First-principles data

Formula & Space group & Case & Functional & Remark & Result & measured \\
\hline
Li2CePrO2Te2 & P4mm & - & DFT (r2SCAN) & - & volume per atom 21.2 Å³ per atom & - \\
MgSeO4 & I-4 & - & DFT (r2SCAN) & - & volume per atom 18.5 Å³ per atom & - \\
calcium plutonium zirconium nitride (Ca4Pu3ZrN8) & R-3m, #166 & - & DFT (r2SCAN) & - & atomisation energy per atom 5.41 eV per atom; D_calc 7.78 g cm⁻³ & - \\
c-Zr3N4 & - & - & DFT (r2SCAN) & - & largest electro-optic tensor element rij 1.39 pm/V; max. electro-optic FOM (n³r) 52.6 pm/V; largest n³r divided by the dielectric constant along the field 1.19 pm/V; n 3.354 & Zr3N4 (phase not stated): refractive index = 3.2 \\
PbSn7O16 & Fmmm & - & hybrid DFT (HSE06) & - & calculated electronic band gap 2.41 eV & - \\
rubidium lanthanum samarium telluride (Rb3La2SmTe6) & C2/m, #12 & - & hybrid DFT (HSE06) & 4f levels left out & calculated electronic band gap 2.13 eV & - \\
tantalum ruthenium silicide (TaRu16Si15) & Fm-3m, #225 & - & DFT (r2SCAN) & - & minimum plasma frequency over all directions 3.90 eV; largest principal value of the plasma frequency tensor 3.90 eV; a-axis plasma energy ħω_p 3.90 eV; plasma energy along the b direction 3.90 eV; c-axis plasma frequency 3.90 eV; rms Fermi velocity 7.48 10⁵ m/s & - \\
ZrRh & Pnma & dilute Si solute & DFT (r2SCAN) & it replaces Rh & solution energy referenced to the solute chemical potential at saturation 1.09 eV; change in volume on solute incorporation 0.7 Å³ per solute atom & - \\